DFT results

r²SCAN predicts that Ti3C2N [No. 71] has an rms atomic displacement of titanium per Cartesian direction at 298 K of 0.052 angstrom, an rms atomic displacement of carbon per Cartesian direction at 298 K of 0.056 angstrom and an rms atomic displacement of nitrogen per Cartesian direction at 298 K of 0.057 angstrom.

r²SCAN+U predicts that Y2NiPdO6 [No. 14] has an rms atomic displacement of yttrium per Cartesian direction at 298 K of 0.068 angstrom, an rms atomic displacement of nickel per Cartesian direction at 298 K of 0.064 angstrom, an rms atomic displacement of palladium per Cartesian direction at 298 K of 0.052 angstrom and an rms atomic displacement of oxygen per Cartesian direction at 298 K of 0.077 angstrom.

r²SCAN+rVV10 predicts that Sr2ZnP2 [No. 36] has an rms atomic displacement of strontium per Cartesian direction at 298 K of 0.099 angstrom, an rms atomic displacement of zinc per Cartesian direction at 298 K of 0.119 angstrom and an rms atomic displacement of phosphorus per Cartesian direction at 298 K of 0.093 angstrom.

r²SCAN predicts that AgCuAl2S4 [I-42m] has an rms atomic displacement of silver per Cartesian direction at 298 K of 0.147 angstrom, an rms atomic displacement of copper per Cartesian direction at 298 K of 0.132 angstrom, an rms atomic displacement of aluminum per Cartesian direction at 298 K of 0.094 angstrom and an rms atomic displacement of sulfur per Cartesian direction at 298 K of 0.098 angstrom.